Computed values

nickel(II) selenite (space group Pnma) was studied in GGA-PBEsol (remark: not the ground state), where its volume of the conventional unit cell (Z = 4) equals 212.1 Å³.

Within HSE06+D3, B15AsN16 (space group C2/m) is found to have a unit cell volume of 1295 Å³ and a number of atoms in the cell of 128.

Within MACE-MPA-0 (machine-learned potential), Ta5Mo3 (space group P4/mmm) is found to have a cell volume V (8 atoms) of 137.3 Å³.

SrPb2S3 (space group P-3m1) was studied in SCAN+rVV10, where its cell volume V equals 160.0 Å³, its number of formula units Z equals 1 and its volume per atom equals 26.67 Å³.

Within GGA-PBEsol, Al5GaN6 (space group P31m) is found to have a volume of the unit cell of 127.5 Å³ and a number of formula units Z of 1.

AgMg2(PO4)2 (space group I4cm) was studied in r²SCAN, where its volume of the unit cell (Z = 4) equals 757.6 Å³.

Within GAM, CaAuGe (space group P63/mmc) (remark: doubtful: it relaxed to a cell whose proportions differ from the given one's by over 8%) is found to have a cell volume (Z = 2) of 138.3 Å³ and a volume per atom of 23.05 Å³.

Within PET-OMat-S (machine-learned potential), ordered Ta0.75Nb0.25Rh (space group I4/mmm) is found to have a cell volume V (16 atoms) of 255.1 Å³.